First-principles data

Within PBEsol+DMFT, AlCo₃Fe₂ (P3̄m1) is found to have a largest lasting moment of a d shell in the paramagnet of 2.491 μB and a largest instantaneous moment of a d shell of 2.719 μB. Within r2SCAN+U, CoLi₈O₆ (P6₃cm) (T = 300 K) is found to have a lattice thermal conductivity of 6.9 W/(m K), an isotopically pure lattice thermal conductivity of 7.0 W/(m K), a lattice thermal conductivity in 100 nm grains of 4.9 W/(m K), a lattice thermal diffusivity of 2.2 mm²/s, an isochoric heat capacity of 3.21 MJ/(m³ K) and a heat capacity weighted anharmonic linewidth percent of frequency of 2.4. Within r2SCAN+rVV10 with HSE06 band edges, a Sb dopant on a Sn site in orthorhombic tin selenide (Pnma) (under the most favorable growth conditions for the defect) is found to have a formation energy with Fermi level in mid gap of 0.26 eV. In the lab, YbAs (Fm-3m) shows an ordered moment of 0.82 μB (for Yb). Within r2SCAN+D3, NaCl-type ytterbium arsenide is found to have a spin moment of Yb of 0.48 μB. rock-salt VC (Fm-3m) was studied in r2SCAN, where its plasma frequency equals 6.31 eV, its rms Fermi velocity equals 5.02 ×10⁵ m/s and its resistivity times mean free path equals 6.36 ×10⁻¹⁶ Ω m². Al₂CuCa (Cmcm) was studied in r2SCAN, where its mean Bader basin volume (Ca) equals 14.4 Å³, its mean Bader basin volume (Cu) equals 27.0 Å³ and its mean Bader basin volume (Al) equals 17.7 Å³. Within HSE06 + spin-orbit coupling, In₂Ag₂Te₃S (C2) is found to have a undoped Seebeck coefficient (600 K) of -548 μV/K and a undoped Seebeck coefficient (900 K) of -376 μV/K. Within r2SCAN, Al₇AuLa₂ (P4mm) is found to have an energy of formation of -0.56 eV per atom. Within r2SCAN, Pd₄ScSb (C2/m) is found to have a quadrupole coupling size (Sb) of 147 MHz and a highest NQR line (Sb) of 40.6 MHz. RbBrF2 (P63/mmc) (+2% biaxial strain in the (0001) plane) was studied in r2SCAN (remark: without LO-TO splitting), where its top optical phonon equals 502 cm⁻¹. Within PBEsol, MnAu (P4/mmm) (on the lattice of MnPd) (remark: doubtful) is found to have a magnetocrystalline anisotropy (positive for an easy axis) of -0.782 meV/atom and a magnetocrystalline anisotropy per volume (positive for an easy axis) of -8.989 MJ/m³. Within r2SCAN, Ag2Si2O5 (Pbcn) (remark: has imaginary modes; without LO-TO splitting) is found to have a top optical phonon of 1257 cm⁻¹. Be₂GeSiN₄ (I4̄) was studied in r2SCAN, where its elastic constant (C11) equals 363 GPa, its elastic constant (C12) equals 145 GPa, its elastic constant (C13) equals 151 GPa, its elastic constant (C33) equals 390 GPa, its elastic constant (C44) equals 229 GPa and its elastic constant (C66) equals 221 GPa. Ti5CuAl4 (P4/mmm) was studied in SevenNet-l3i5 (machine-learned potential), where its bulk modulus equals 108 GPa. HfIrZn (Cmcm) was studied in r2SCAN, where its states at Fermi level with spin-orbit coupling equals 0.34 per eV per atom and its cohesive energy with spin-orbit coupling equals 5.45 eV/atom. Within r2SCAN+rVV10, Bi₂Ba₇SbO₂ (I4/mmm) is found to have a states at the Fermi level of 0.38 per eV per atom.